Calculated properties

With BLYP, we obtain for TiAgF6 (P-1) (remark: other calculations of this phase find no net moment) a total magnetic moment per formula unit of 1.00 Bohr magnetons.
Calculations on BaGe(BO3)2 (#148) with r2SCAN+rVV10 yield a total magnetization of 0.00 μB per formula unit.
With r2SCAN, we obtain for SrNi5As3 (Cmcm) a total magnetic moment of 0.00 μB/formula unit.
Calculations on Sc4SnTe4 (#12) with r2SCAN yield a magnetic moment of 0.00 μB/formula unit.
With rSCAN, we obtain for Li2MnTa3O8 (R3m) (remark: another spin order may be lower) a total magnetic moment of 4.39 μB/formula unit.
Calculations on Te4O11F2 (C2/c) with r2SCAN yield a magnetic moment of 0.00 μB per formula unit.
With r2SCAN, we obtain for Na3LiW2Mo4Se8 (P-1) a net magnetic moment of 0.00 μB per formula unit.
With r2SCAN, we obtain for matlockite-type SrBrF (P4/nmm) a total magnetic moment of 0.00 μB per formula unit.
With r2SCAN, we obtain for rock-salt manganese(II) sulfide (remark: not the ground state) a total magnetic moment per formula unit of 4.89 Bohr magnetons.
Calculations on Co2ZrGe (#194) with r2SCAN yield a total magnetic moment of 0.00 μB per formula unit.
Calculations on BiVO4 (P6222) with r2SCAN yield a total magnetic moment per formula unit of 0.00 μB.
With r2SCAN, we obtain for La2O2Se (I4/mmm) a magnetic moment of 0.00 μB/formula unit.
With r2SCAN, we obtain for Fe5Ir (#38) (remark: doubtful; another spin order may be lower) a total magnetic moment of 13.41 μB per formula unit.
Calculations on K5ErMo4O16 (C2/c) with r2SCAN (remark: 4f moments left out) yield a magnetic moment of 0.00 μB/formula unit.
With r2SCAN+U, we obtain for manganese(III) oxyhydroxide (MnO(OH)) (#8) a magnetic moment of 0.00 μB/formula unit.
Calculations on Mn2Pd6Pt (C2/m) with r2SCAN yield a total magnetization of 0.00 μB per formula unit.
With PBEsol, we obtain for Ba2ZrRuO6 (#225) a total magnetic moment per formula unit of 2.00 μB.
Calculations on Ir2Co3Rh (#25) with GAM (remark: another spin order may be lower) yield a total spin moment of 6.60 μB per formula unit.
With PBEsol, we obtain for TaNb6Sb (#200) a total spin moment of 0.00 μB per formula unit.
Calculations on AuSbTe2 (P3m1) with HSE06 yield a total magnetization of 0.00 μB per formula unit.
With r2SCAN, we obtain for CuAuGe (#194) a total spin moment of 0.00 μB per formula unit.
Calculations on ScRhO3 (R32) with r2SCAN yield a net moment of 0.00 μB/formula unit.
Calculations on CrCu3Te2Se2 (Cmm2) with optB88-vdW (remark: another spin order may be lower) yield a total magnetic moment of 1.00 μB per formula unit.
Calculations on Mn6PbGe (P4/mmm) with revPBE (remark: not the ground state) yield a total spin moment per formula unit of 14.05 μB.